Simulation summary

1. BiO₄Te [C2/c, no. 15]: DFT-r2SCAN (remark: has imaginary modes; without LO-TO splitting) top zone-centre optical mode 632 cm^-1
2. MgHgS2 [Pmn21]: DFT-HSE06 softest optical mode frequency at q = 0 (negative if unstable) 19.35 cm^-1
3. Ag₂Au₉Pt [P4/mmm, no. 123]: DFT-r2SCAN ΔE_f 0.0 eV/atom
4. La2FeCo2 [Immm]: DFT-r2SCAN worst-axis ρ_0λ 29.1 ×10⁻¹⁶ Ω m²
5. Ag₂AlZn [P2/m, no. 10]: DFT-r2SCAN volume 16 Å³ per atom
6. Ir₂ZnZr [P4/mmm, no. 123], (110) plane strained biaxially by +1.5%, remaining dimensions unchanged: HSE12s softest optical mode frequency at q = 0 (negative if unstable) 128.2 cm^-1
7. CsRb₃Se₂ [Pmc2₁, no. 26]: r2SCAN+rVV10 electron density-of-states effective mass 0.29 m_0, N_c at 300 K 3.9e+18 cm^-3, E_CB2 − E_CB1 0.93 eV, m_h* 2.8 m_0, density of states effective mass of holes 2.9 m_0, hole effective density of states (Nv) at 300 K 1.2e+20 cm^-3
8. AgBi₂O₆Ru [R3, no. 146]: N12 (remark: doubtful: the moment doesn't fit the electron count, so bands are partly filled on this k-mesh) largest on-site spin moment 0.783 μ_B
9. CrCuO₃SSr₂ [Pmmn, no. 59], collinear uudd ordering: DFT-PBEsol nearest-neighbor distance averaged over all atoms 2.170 Å
10. FNU [P4/nmm, no. 129]: DFT-HSE06 calculated E_g 2.4 eV
11. RuV₃Zr₂ [R3̄m, no. 166]: DFT-r2SCAN DOS at the Fermi level 0.91 per eV per atom
12. PbSeBr6 [R-3]: r2SCAN+rVV10 volume 31 Å³ per atom
13. C54 Si₂Ti, (100) in-plane biaxial strain of +0.8%: DFT-r2SCAN maximum first-shell Ti–neighbour separation r_max 2.803 Å, lattice strain perpendicular to the (100) planes -0.251 %
14. a-BaO-Bi₂O₃-SiO₂ (28.7 mol% BaO and 27.9 mol% Bi₂O₃, balance SiO₂): r2SCAN+rVV10 (remark: a learned potential made the glass) ε_∞ 3.70, static dielectric constant κ 16.4
15. V5Pt [Cmmm], on the lattice of V5Ni: DFT-r2SCAN softest optical mode frequency at q = 0 (negative if unstable) 149.8 cm^-1
16. Rh₄RuTa₅ [P4/mmm, no. 123], Mössbauer signal from 99Ru nuclei: DFT-r2SCAN Ru Mössbauer shift δ (w.r.t. Ru metal) 0.10 mm/s, quadrupole coupling eQV_zz at the Ru site 0.52 mm/s, V_zz at the Ru nucleus 6.72 ×10²¹ V/m², Ru-site field-gradient asymmetry parameter 0.00